Formula  Symmetry  Method  Result
BaSrTa₂N₂O₄  I4̄2m  DFT-PBE  unit cell volume 273.5 Å³; number of atoms in the cell 20
Ag₄O₃  I4₁/amd  DFT-HSE06  conventional cell volume (28 atoms) 459.0 Å³
CdP₄ (cadmium tetraphosphide)  P2₁/c  DFT-PBEsol  conventional cell volume 200.7 Å³; number of atoms in the cell 10
Sr₂SeBr₂  P3̄m1  r2SCAN+rVV10  volume of the unit cell 168.4 Å³; number of atoms in the cell 5
EuNdCuS₃  Pnma  PBE+U  unit cell volume (24 atoms) 523.0 Å³
cubic pyrochlore Cd₂Re₂O₇  -  RPBE  cell volume V (88 atoms) 1139 Å³
TaAsO₅  C2/c  DFT-r2SCAN  unit cell volume (28 atoms) 381.1 Å³
orthorhombic barium metaniobate  C222₁  DFT-r2SCAN  cell volume V (Z = 8) 992.9 Å³
BePbS₂  Pmc2₁  DFT-HSE06  cell volume V 189.8 Å³; number of formula units Z 2
hcp aluminum  -  DFT-PBE  conventional cell volume 33.31 Å³; number of atoms in the cell 2
SrAg2O4  I41/a  DFT-r2SCAN  cell volume (Z = 4) 385.8 Å³
HfSeTe  P-6m2  rev-vdW-DF2  unit-cell volume 163.8 Å³; number of atoms in the cell 6; volume per atom 27.30 Å³
GaN  P-6m2  DFT (LDA)  volume of the unit cell 51.81 Å³; number of atoms in the cell 4
CsMgF3  P63/mmc  DFT-r2SCAN  unit cell volume 177.5 Å³; number of formula units Z 2; volume per atom 17.75 Å³
InAl₃N₄  R3m  DFT-PBEsol  volume of the conventional unit cell (hexagonal axes, 24 atoms) 279.8 Å³
BaCaTi₂O₆  I4̄2m  DFT-r2SCAN  unit cell volume 241.0 Å³; number of formula units Z 2
ZrTaB₄  Immm  MS-B86bl  volume of the conventional unit cell (12 atoms) 115.9 Å³
GaSiAsO5  P1  r2SCAN+rVV10  unit cell volume (80 atoms) 1030 Å³; volume per atom 12.87 Å³
NbMoN₂  P6̄m2  PET-OMAD-S (machine-learned potential)  cell volume 81.66 Å³; number of atoms in the cell 8; volume per atom 10.21 Å³
Mn₃Fe₂Nb(PO₄)₆  P1  r2SCAN+U  cell volume (Z = 1) 448.2 Å³; volume per atom 12.45 Å³
TiGe₂ (titanium digermanide)  I4/mmm  DFT-PBEsol  unit cell volume (Z = 2) 94.42 Å³; volume per atom 15.74 Å³
Ag  Fm-3m  SevenNet-0 (machine-learned potential)  cell volume V (4 atoms) 72.37 Å³
SiC  P3m1  Tersoff (force field)  unit cell volume 103.6 Å³; number of atoms in the cell 10
CdZnSSe  R3m  Stillinger-Weber (force field)  unit cell volume (hexagonal axes) 285.8 Å³; number of atoms in the cell 12; volume per atom 23.82 Å³